Ba10CaLa in I4/mmm was studied in DFT (PBEsol) (remark: doubtful: the cell and its end members may not have kept one structure), where its ΔH_mix relative to Ba₅Ca (P4/mmm) and Ba₅La (P4/mmm) equals -2.713 meV/atom.